| Formula | Space group | Case | Functional | Remark | Result |
|---|---|---|---|---|---|
| Ba(NO3)Cl | Pnma | self-trapped electron | DFT-r2SCAN | - | trapping energy 1.30 eV; level below conduction band 3.06 eV; distortion energy 1.76 eV; hopping barrier 0.54 eV |
| IrLa₈Pt₃Te₄ | R-3m, #166 | - | r2SCAN+rVV10 | - | interband ε2 (3 eV) 13; interband ε2 (5 eV) 8.6 |
| Cr₃Ti | Immm, #71 | - | DFT-HSE06 | - | density of states within about 0.2 eV of the Fermi level 0.466 states/eV per atom; mean Fermi velocity 4.883 10⁵ m/s |
| BNbPt | Cmcm, #63 | - | DFT-r2SCAN | - | elastic constant (C11) 362 GPa; elastic constant (C12) 205 GPa; elastic constant (C13) 249 GPa; elastic constant (C22) 424 GPa; elastic constant (C23) 197 GPa; elastic constant (C33) 369 GPa |
| O₉RhV₃ | C2/c, #15 | - | r2SCAN+SOC | The undoped crystal's own electrons and holes change the coefficient by 10 μV/K or more up to 10¹⁹ per cm³ at 900 K, and the second set's often at heavier doping and lower temperature too. Those values, of which some even have their sign reversed, hang on the gap, and on giving electrons and holes the same relaxation time. r2SCAN usually makes a gap too narrow. HSE06 gives these bands a gap of 2.19 eV | undoped conductivity over relaxation time (600 K) 0.00084 ×10¹⁸ per Ω m s; undoped conductivity over relaxation time (900 K) 0.029 ×10¹⁸ per Ω m s |
| CoFeO₁₂V₄ | P1, #1 | - | r2SCAN+U | - | effective density of valence states at 300 K 8.6e+20 per cm³; distance to the next valence band of its spin 1.09 eV; distance to the valence top of the other spin 1.32 eV |
| BrCsITl | R3m, #160 | - | r2SCAN+rVV10 | - | field gradient Vzz (I) 1.82 ×10²¹ V/m²; field gradient's asymmetry (I) 0.00; quadrupole coupling size (I) 30.3 MHz; highest NQR line (I) 9.08 MHz; field gradient Vzz (Br) 0.074 ×10²¹ V/m²; field gradient's asymmetry (Br) 0.00 |
| spinel MnFe2O4 | Fd-3m | at 300 K | r2SCAN+U | - | frequency below which heat is carried in 100 nm grains (50%) 95 cm-1; frequency below which heat is carried in 100 nm grains (90%) 248 cm-1 |
| Cs2YLuS4 | P-3m1 | - | PET-MAD-S 1.6+D3(BJ) (machine-learned potential) | - | lowest optical phonon at the zone centre (negative if imaginary) 41.09 cm⁻¹ |
| Cl₆Cs₂CuI | I4/mmm, #139 | - | r2SCAN+rVV10 | - | electrons per atom (filled shells, Cs 5p) 6.0; band centre from the valence band top (filled shells, Cs 5p) -7.17 eV; electrons per atom (filled shells, Cu 3d) 9.3; band centre from the valence band top (filled shells, Cu 3d) -2.68 eV; electrons per atom (filled shells, I 5p) 4.5; band centre from the valence band top (filled shells, I 5p) -2.44 eV |
| La2IrIn | Cmcm | - | DFT-r2SCAN | - | energy of formation -0.75 eV/atom |
| Ba₄CaTe₅ | I4/mmm, #139 | (110)-plane biaxial strain: +2.4% | DFT-PBEsol | - | lowest optical phonon at the zone centre (negative if imaginary) 21.77 cm⁻¹ |
| Bi₄SbY₅ | I4/m, #87 | - | DFT-HSE06 | doubtful: it includes the strain energy of another functional's geometry | energy of formation -1.20 eV/atom |
| o-B₁₂C₂Mg | - | - | DFT-r2SCAN | - | rms displacement along one axis at 298 K (Mg) 0.087 Å; rms displacement along one axis at 298 K (B) 0.054 Å; rms displacement along one axis at 298 K (C) 0.052 Å |
| FeGaO₃ | P6₃/mmc, #194 | - | r2SCAN+U | - | volume 10.5 Å³/atom |
| Al₆RhZn₂ | P-62m, #189 | - | DFT-r2SCAN | - | plasma frequency 6.23 eV; rms Fermi velocity 8.47 ×10⁵ m/s; resistivity times mean free path 12.3 ×10⁻¹⁶ Ω m²; lowest plasma frequency 4.97 eV; highest plasma frequency 8.18 eV; resistivity times mean free path along best axis 7.74 ×10⁻¹⁶ Ω m² |